DFT results

| Compound | Symmetry | System | Method | Remark | Result |
|---|---|---|---|---|---|
| BaCa4Ag5 | No. 123 | - | DFT-r2SCAN | - | bulk resistivity times mean free path along the axis where the product is largest 18.5 ×10⁻¹⁶ Ω m² |
| Ca2HgOsO6 | No. 146 | - | DFT-HSE06 | - | calculated minimum direct energy gap 1.41 eV |
| Ti3Sn | No. 59 | - | DFT-r2SCAN | - | partial DOS of Ti 3d states at EF per eV and Ti atom 0.66; partial DOS of Sn 5s states at EF per eV and Sn atom 0.005; partial DOS of Sn 5p states at EF per eV and Sn atom 0.10 |
| TiTaNbRh | No. 216 | lattice parameters set to TiTaMoRh values | rSCAN | - | density of states within about 0.2 eV of the Fermi energy 0.866 states/eV per atom |
| YScO2Se | No. 11 | mobile electrons | r2SCAN + spin-orbit coupling | - | thermopower at 600 K for a doping level of 1e+18 cm⁻³ -618 μV/K; thermopower at 600 K for a doping level of 1e+19 cm⁻³ -420 μV/K; thermopower at 600 K for a doping level of 1e+20 cm⁻³ -230 μV/K; thermopower at 600 K for a doping level of 1e+21 cm⁻³ -81 μV/K |
| BaPd2SnP | P4/nmm | - | DFT-r2SCAN | - | density 7.73 g/cm³ |
| Sr3CoRhO6 | No. 15 | for T = 300 K | r2SCAN+U | - | median free path of the heat carriers 11 nm; median heat-carrier speed 3.0 km s⁻¹; median τph (heat carriers) 3.6 ps |
| SrCaPtAl | No. 160 | - | DFT-r2SCAN | - | basal-plane resistivity due to electron-phonon scattering at 300 K 27.23 uOhm cm; phonon-limited resistivity along the c axis at 300 K 41.94 uOhm cm; e-ph coupling constant 0.447; electron mean free path λ (300 K) 6.041 nm |
| Ta3Cu2 | No. 139 | - | HSE12s | - | density of states within about 0.2 eV of the Fermi energy 0.454 states/eV per atom |
| Fe2RhPd3 | No. 65 | - | r2SCAN + spin-orbit coupling | - | spin magnetization 1.20 T |
| Ba2Cu3InGe4 | No. 115 | - | DFT-r2SCAN | - | barium electric field gradient (Vzz) 4.44 ×10²¹ V/m²; asymmetry parameter η of the Ba EFG tensor 0.82; absolute value of the nuclear quadrupole coupling constant of barium 25.3 MHz; highest pure quadrupole resonance frequency of barium 14.0 MHz; indium electric field gradient (Vzz) -4.98 ×10²¹ V/m²; asymmetry parameter η of the In EFG tensor 0.00 |
| Rb2YScTe4 | No. 10 | V_Rb, 1a site, fractional coordinates 0, 0, 0, growth limit where the defect forms most readily | r2SCAN+rVV10 with HSE06 band edges | further charges may be stable | E_form (EF at midgap) -0.07 eV |
| CdPb2S3 | Immm | - | DFT-PBEsol | - | bulk modulus 65 GPa |
| rubidium iodide (110)/Ba2ZnSb2(010) heterojunction, coincidence cell 2 | - | - | r2SCAN+rVV10 with HSE06 band edges | - | hole barrier from RbI into Ba2ZnSb2 -3.17 eV; electron barrier from Ba2ZnSb2 into RbI 0.816 eV |
| Tl2VHCl6 | No. 14 | - | r2SCAN+U+rVV10 | - | magnetic transition temperature from mean-field theory (MFT) 2.2 K; paramagnetic Curie temperature θp 2.2 K; magnon bandwidth W 1.2 meV |
| Y2ZnNiO6 | R-3 | - | r2SCAN+U | - | modulus of elasticity in shear 56.9 GPa; Young's modulus 153 GPa; Poisson ratio 0.35; density 6.18 g/cm³; incompressibility K 169 GPa; universal anisotropy index A^U 1.6 |
| Pt2CuIn4(11-20) surface | No. 166 | film thickness 4.3 Å | DFT-r2SCAN | - | nearest-neighbor distance averaged over all atoms 2.651 Å; film thickness (nucleus to nucleus) 2.445 Å; minimum nearest-neighbour distance 2.610 Å |
| Sr2FeIr4Ge3 | No. 115 | [110] axis strained by +1.5%, remaining dimensions unchanged | PET-OMat-S (machine-learned potential) | - | elastic strain energy 2.433 meV atom⁻¹; σ_uniaxial (tensile > 0) 2.664 GPa |
| CaY2ZrO6 | No. 146 | N_O, at (0.01, 0.37, 0.78) on the 9b Wyckoff position | r2SCAN with HSE06 band edges | - | ZPL (e⁻ capture at q = 0) 3.89 eV |
| CdZnMo2N4 | No. 164 | - | DFT-r2SCAN | - | magnetic moment 0.0 μB per atom |
| BaCdSbI | No. 166 | - | r2SCAN+rVV10 | - | barium electric field gradient (Vzz) 0.35 ×10²¹ V/m²; asymmetry parameter η of the Ba EFG tensor 0.00; absolute value of the nuclear quadrupole coupling constant of barium 1.99 MHz; highest pure quadrupole resonance frequency of barium 0.993 MHz; cadmium electric field gradient (Vzz) 0.56 ×10²¹ V/m²; asymmetry parameter η of the Cd EFG tensor 0.00 |
| Cd2MgZn3Te6 | P1 | - | DFT-r2SCAN | - | mean electronic dielectric constant ε∞ 7.187; isotropically averaged refractive index n(λ → ∞) 2.681 |
| BaAg2S2 | No. 164 | - | r2SCAN + spin-orbit coupling | - | ratio of electrical conductivity to relaxation time at 900 K without doping 0.0016 ×10¹⁸ per Ω m s |
| C39H31NO4S | No. 1 | - | r2SCAN+rVV10 | - | distance to the convex hull 208 meV atom⁻¹; E_coh 5.23 eV atom⁻¹; density 1.37 g/cm³ |
| Zr6CN2(10-10) surface | No. 162 | film thickness 14.7 Å | DFT-HSE06 | - | density of states within about 0.2 eV of the Fermi energy 0.635 states/eV per atom |
| C6H12O6 | No. 4 | - | r2SCAN+rVV10 | - | electron effective mass me* at 4° from c 1.1 m0; conduction-band effective mass 4° off the bc-plane normal 2.3 m0; electron effective mass along [010] 5.3 m0 |
| LaY3Sc4O12 | No. 6 | Ti_Sc (site 1 of 2), 1 of 8 replaced | DFT-r2SCAN | - | net spin magnetization integrated over the cell 1 Bohr magnetons; maximum local spin moment 0.694 Bohr magnetons |
| LiHgI | No. 63 | - | r2SCAN+rVV10 | - | mh* (∥ c) 0.38 m0; effective hole mass parallel to a 0.89 m0; m*h,b 18 m0 |
| Rh2AlSi | No. 63 | - | DFT-r2SCAN | - | imaginary part of the interband dielectric function at 0.5 eV 33; imaginary part of the interband dielectric function at 0.75 eV 25; imaginary part of the interband dielectric function at 1 eV 22; imaginary part of the interband dielectric function at 1.25 eV 16; imaginary part of the interband dielectric function at 1.5 eV 13; imaginary part of the interband dielectric function at 2 eV 10 |
| MoCrGaC | No. 187 | - | DFT-r2SCAN | - | average QTAIM charge of Mo 0.83 e; average QTAIM charge of Cr 1.01 e; average QTAIM charge of Ga -0.33 e; average QTAIM charge of C -1.51 e |
| EuCdB5O10 | No. 14 | for T = 300 K | DFT-r2SCAN | - | κL along a 3.0 W m⁻¹ K⁻¹; b-axis lattice thermal conductivity 2.9 W m⁻¹ K⁻¹; κL,c 2.6 W m⁻¹ K⁻¹ |
| Cu2AuAl | No. 139 | - | DFT-r2SCAN | - | bulk resistivity times mean free path along the axis where the product is largest 12.0 ×10⁻¹⁶ Ω m² |